* cubic YRuGa₃ (space group Pm3̄m, #221), XPS Y 3d signal, reference: yttrium, in space group 194: DFT (r2SCAN) Fermi-level-referenced binding energy (BE) 155.66 eV, core-level binding energy shift -0.14 eV, core-level shift in the initial-state approximation -0.54 eV, screening contribution to the core-level shift 0.40 eV
* θ-tantalum(III) nitride (space group P6̄m2, #187), XPS Ta 4f7/2 signal: hybrid DFT (HSE06) (remark: The crystal has few states at the Fermi level, so the lifted electron may raise that level in the supercell, and the energy with it. In r2SCAN such crystals' lines lay up to 0.8 eV above those with the electron taken out) Fermi-level-referenced binding energy (BE) 23.53 eV
* niobium gallium carbide MAX phase, XPS Ga 2p signal, reference: gallium, in space group 64: DFT (r2SCAN) Fermi-level-referenced binding energy (BE) 1116.14 eV, core-level binding energy shift -0.26 eV, core-level shift in the initial-state approximation -0.36 eV, screening contribution to the core-level shift 0.10 eV
* monoclinic Ti₃Te₄ (space group C2/m, #12), XPS Te 3d signal, reference: NiTe2, in space group 164: DFT (r2SCAN) Fermi-level-referenced binding energy (BE) 572.57 eV, core-level binding energy shift -0.05 eV, core-level shift in the initial-state approximation -0.60 eV, screening contribution to the core-level shift 0.56 eV
* LaPt (space group Cmcm), La 3d5/2 core level: hybrid DFT (HSE06) Fermi-level-referenced binding energy (BE) 826.74 eV
* orthorhombic Cu₂GeS₃ (copper germanium sulphide) (space group Imm2, #44), XPS Cu 2p signal, reference: copper, in space group 225: DFT (r2SCAN) Fermi-level-referenced binding energy (BE) 932.74 eV, core-level binding energy shift 0.04 eV, core-level shift in the initial-state approximation -0.77 eV, screening contribution to the core-level shift 0.81 eV
* tetragonal Pd₂₃Pt₆Sb (space group I4/mmm, #139), XPS Sb 3d signal, reference: antimony, in space group 166: DFT (r2SCAN) Fermi-level-referenced binding energy (BE) 528.57 eV, core-level binding energy shift 0.37 eV, core-level shift in the initial-state approximation 0.20 eV, screening contribution to the core-level shift 0.17 eV
* Ti3Cu3O (space group Fd-3m), Ti 2p core level, reference: titanium, in space group 194: DFT (r2SCAN) Fermi-level-referenced binding energy (BE) 454.09 eV, core-level binding energy shift 0.29 eV, core-level shift in the initial-state approximation 0.38 eV, screening contribution to the core-level shift -0.09 eV
* cubic perovskite BaNbO₃, XPS Ba 3d signal, reference: barium, in space group 229: DFT (r2SCAN) Fermi-level-referenced binding energy (BE) 780.74 eV, core-level binding energy shift 0.24 eV, core-level shift in the initial-state approximation -1.00 eV, screening contribution to the core-level shift 1.24 eV
* Pt2Si3 (space group P63/mmc), Pt 4f7/2 core level: hybrid DFT (HSE06) Fermi-level-referenced binding energy (BE) 71.95 eV
* hexagonal NbReSi (space group P6̄2m, #189), XPS Re 4f7/2 signal: hybrid DFT (HSE06) Fermi-level-referenced binding energy (BE) 40.36 eV
* pyrochlore iridate Y₂Ir₂O₇, XPS O 1s signal, reference: IrO2, in space group 136: DFT (r2SCAN) Fermi-level-referenced binding energy (BE) 529.32 eV, core-level binding energy shift -0.68 eV, core-level shift in the initial-state approximation -1.18 eV, screening contribution to the core-level shift 0.50 eV